Calculated properties

Q: What does r2SCAN meta-GGA give for actinium neptunium oxide (AcNpO5) (space group Immm, orthorhombic)?
A: The electron mass (along a) is 44 m_e.

Task: estimate the r2SCAN meta-GGA result for Cs2H2P2O7 (space group C2/c, monoclinic).
Answer: electron mass (along b) 0.47 m_e, electron mass (at 8° from the normal to the ab plane) 0.48 m_e and electron mass (at 8° from a) 0.49 m_e

Q: What does r2SCAN+U give for FeSbO4 (space group I-4m2, tetragonal)?
A: The electron mass (in the ab plane) is 0.52 m_e and the electron mass (along c) is 0.73 m_e.

Task: estimate the r2SCAN+rVV10 result for C18H16N2PtS2 (space group Cc, monoclinic).
Answer: electron mass (at 5° from [10−1]) 9.6 m_e and electron mass (at 8° from [101]) 26 m_e

Q: What does r2SCAN+rVV10 give for K5AuSb2 (space group R-3m)?
A: The electron mass (in the ab plane) is 0.81 m_e and the electron mass (along c) is 0.76 m_e.

Q: What does r2SCAN+rVV10 give for Cs2YbBr2F2 (space group I4/mmm, tetragonal)?
A: The electron mass (in the ab plane) is 0.41 m_e and the electron mass (along c) is 0.31 m_e.

Task: estimate the r2SCAN+rVV10 result for C12H8ClN3OS (space group P-1).
Answer: electron mass (at 19° from [011]) 4.4 m_e, electron mass (at 19° from [101]) 8.0 m_e and electron mass (at 18° from the normal to the bc plane) 16 m_e

Task: estimate the r2SCAN+U+rVV10 result for Fe2I5Br (space group P1, triclinic).
Answer: electron mass (along [111]) 1.6 m_e

Task: estimate the r2SCAN+rVV10 result for rubidium silver strontium chloride (Rb2Ag2SrCl6) (space group C2/m, monoclinic).
Answer: electron mass (at 10° from the normal to the bc plane) 0.43 m_e, electron mass (along b) 0.49 m_e and electron mass (at 10° from c) 0.58 m_e

Task: estimate the r2SCAN+rVV10 result for SrAg2SnSe2S2 (space group C2, monoclinic).
Answer: electron mass (along b) 0.20 m_e, electron mass (along c) 0.31 m_e and electron mass (normal to the bc plane) 0.45 m_e

Q: What does r2SCAN meta-GGA give for potassium calcium tantalum oxide (K2CaTa2O7) (space group I4/mmm, tetragonal)?
A: The electron mass (in the ab plane) is 0.31 m_e.

Task: estimate the r2SCAN+U result for cadmium zinc cobalt fluoride (CdZnCo2F8) (space group Cmmm, orthorhombic).
Answer: electron mass (along c) 0.48 m_e, electron mass (along b) 0.50 m_e and electron mass (along a) 0.52 m_e

Q: What does r2SCAN meta-GGA give for triclinic WO3?
A: The electron mass (at 8° from a) is 0.31 m_e and the electron mass (at 8° from the normal to the ac plane) is 0.38 m_e.

Task: estimate the r2SCAN+rVV10 result for C5H5NO5S (space group P212121, orthorhombic).
Answer: electron mass (along b) 3.3 m_e and electron mass (along a) 13 m_e

Task: estimate the r2SCAN meta-GGA result for V5S8 (space group C2/m).
Answer: electron mass (at 10° from the normal to the ab plane) 5.5 m_e, electron mass (along b) 7.0 m_e and electron mass (at 10° from a) 11 m_e

Q: What does r2SCAN+rVV10 give for RbPaTe2Cl (space group P21/m, monoclinic)?
A: The electron mass (along b) is 8.3 m_e and the electron mass (at 5° from the normal to the ab plane) is 44 m_e.